Compound & Space group & Theory & Result \\
\hline
Cs2SrZnBi2 & P-4m2, tetragonal & PBEsol+D3 & unit cell volume (6 atoms) 237.0 Å³ \\
BaAgSb & P63/mmc, hexagonal & mBEEF & cell volume V 191.4 Å³; number of formula units Z 2 \\